First-principles data

We ran r²SCAN on RbLiLa2O4 (#63) and found that its formation energy relative to the convex hull is 4 meV per atom, its cohesive energy Ec is 5.63 eV atom⁻¹ and its mass density is 5.22 g/cm3.

When PaGeO4Br (C2/m) is calculated with r²SCAN, the formation energy relative to the convex hull is 64 meV per atom, the cohesive energy Ec is 5.86 eV atom⁻¹, the mass density is 6.41 g/cm3 and the E_form (SOC) is -2.591 eV atom⁻¹.

When SrB2Se6 (Cmce) is calculated with r2SCAN+rVV10, the formation energy relative to the convex hull is 21 meV per atom, the cohesive energy Ec is 4.05 eV atom⁻¹ and the mass density is 4.41 g/cm3.

We ran r2SCAN+rVV10 on Ba2SmInTe5 (#36) (remark: 4f levels left out) and found that its formation energy relative to the convex hull is 0.0 meV per atom, its mass density is 5.94 g/cm3 and its E_form (SOC) is -1.565 eV atom⁻¹.

When TlHg2TcF6 (#11) is calculated with r2SCAN+rVV10, the formation energy relative to the convex hull is 67 meV per atom, the cohesive energy Ec is 3.44 eV atom⁻¹, the mass density is 6.92 g/cm3 and the E_form (SOC) is -1.834 eV atom⁻¹.

We ran r2SCAN+rVV10 on MnSb2Te4 (manganese antimony telluride) (#12) and found that its formation energy relative to the convex hull is 15 meV per atom, its cohesive energy Ec is 2.96 eV atom⁻¹, its mass density is 6.15 g/cm3 and its E_form (SOC) is -0.229 eV atom⁻¹.

We ran r²SCAN on FrLiSO4 (#62) and found that its formation energy relative to the convex hull is 0.0 meV per atom, its mass density is 4.64 g/cm3 and its E_form (SOC) is -2.037 eV atom⁻¹.

When RbInZrF6 (#163) is calculated with r²SCAN, the formation energy relative to the convex hull is 81 meV per atom, the cohesive energy Ec is 4.89 eV atom⁻¹ and the mass density is 4.08 g/cm3.

We ran r2SCAN+rVV10 on Cs3CrS3 (#64) and found that its formation energy relative to the convex hull is 0.0 meV per atom, its cohesive energy Ec is 3.44 eV atom⁻¹ and its mass density is 3.85 g/cm3.

When Rb3Pb2PaSe6 (#12) is calculated with r2SCAN+rVV10, the formation energy relative to the convex hull is 0.0 meV per atom, the cohesive energy Ec is 3.97 eV atom⁻¹, the mass density is 5.90 g/cm3 and the E_form (SOC) is -1.292 eV atom⁻¹.

We ran r²SCAN on BiMoO4F (#14) and found that its formation energy relative to the convex hull is 0.0 meV per atom, its cohesive energy Ec is 4.93 eV atom⁻¹, its mass density is 6.07 g/cm3 and its E_form (SOC) is -1.967 eV atom⁻¹.

We ran r2SCAN+rVV10 on Rb3NaS2 (#72) and found that its formation energy relative to the convex hull is 41 meV per atom, its cohesive energy Ec is 2.85 eV atom⁻¹ and its mass density is 2.96 g/cm3.